DFT results

| Compound | Space group | Functional | Remark | Net magnetic moment [μB per formula unit] |
|---|---|---|---|---|
| rhombohedral CaCoO2 | R-3m | r²SCAN+U | - | 0.00 |
| trigonal Sr3Th2Sn2As6 | P-3m1 | HSEsol | - | 0.00 |
| rhombohedral NiPtF6 | R-3 | PBEsol+U | - | 2.0 |
| Sr4CoO5 | R-3m | r²SCAN+U | - | 0.00 |
| orthorhombic HfMoZr6O16 | I222 | PBE0 | another spin order may be lower | 2.00 |
| PtTiSe4 | P2/m | HSE06+D3 | - | 0.00 |
| monoclinic Sr2ReO5 | C2/m | r²SCAN | the magnetic order is undecided | 0.00 |
| cubic Cs2LiLuI6 | Fm-3m | r²SCAN+rVV10 | - | 0.00 |
| orthorhombic YInW2N6 | Pmc21 | r²SCAN | - | 0.00 |
| tetragonal Tl2MoBr4 | P4/mmm | r²SCAN+U | - | 0.00 |
| cubic Mn3Cr5Co4Ge4 | P-43m | LDA (VWN) | doubtful; another spin order may be lower | 7.24 |
| rhombohedral TlCaSn2(SO4)6 | R3 | r²SCANh | - | 0.00 |
| orthorhombic Hf4TlGaPbN2 | Pmn21 | r²SCAN | - | 0.00 |
| Ag2CoSnS4 | I-42m | MS2 | another spin order may be lower | 2.99 |
| hexagonal La3CrN3 | P63/m | r²SCAN | - | 0.00 |
| monoclinic CoPdP6 | C2/m | r²SCAN | - | 0.00 |
| tetragonal LaB2C2 | P4/mbm | GGA-PBE | - | 0.00 |
| hexagonal iron germanide | - | WC | other calculations of this phase find no net moment | 1.28 |
| tetragonal HfCrPd6 | P4/mmm | GGA-PBEsol | another spin order may be lower | 2.77 |
| tetragonal MgCd2ZnTe4 | I-4 | HSE06+D3 | - | 0.00 |
| orthorhombic Ca2FeF6 | Cmce | PBE+U | - | 0.00 |
| rhombohedral Fe4AlGeO8 | R3 | r²SCAN | - | 17.00 |
| monoclinic CsRb2Cu2Cl6 | C2/m | r²SCAN+rVV10 | - | 1.00 |
| cubic TaCo | Pm-3m | r²SCAN | - | 0.00 |
| tetragonal Cr2SO6 | P42/mnm | r²SCAN | - | 0.00 |
| orthorhombic MgVO3 | Cmcm | PBEsol+SOC | other calculations of this phase find no net moment | 1.0 |
| tetragonal FePt2Co | P4/mmm | LDA | - | 5.47 |
| tetragonal Ni2Cu | I4/mmm | GGA-PBEsol | other calculations of this phase find no net moment | 0.93 |
| NiSbO4 | I41md | r²SCAN | - | 1.00 |
| orthorhombic BP5 | Amm2 | r²SCAN | - | 0.00 |
| Ba5GaRu2O11 | Pnma | r²SCAN | - | 0.00 |
| SrLa2O4 | R-3m | r²SCAN | - | 0.00 |